Calculated properties

When Zn₃Hg₃S₅Se (space group P1) is calculated with SevenNet-l3i5 (machine-learned potential), the formation energy per atom is -0.5 eV/atom.

When a vertical ZrS₂/MoTe₂ heterostructure of monolayers is calculated with r²SCAN+rVV10 (remark: unreliable, as it has next to no gap), the interlayer binding energy per unit area is 15.8 meV/Å^2, the d_int is 3.57 Å and the interface dipole Δ is 0.242 eV.

We ran r²SCAN on MgGeAs2 (space group I-42d) and found that its modulus of rigidity is 29 GPa and its Young's modulus is 76 GPa.

When TiRu₂O₆ (space group Pnnm) is calculated with r²SCAN+U, the largest atom-resolved magnetic moment is 0.94 μB, the magnetisation μ0M is 0.00 T and the energy of the lowest non-ferromagnetic order relative to the ferromagnetic state is -81 meV per magnetic atom.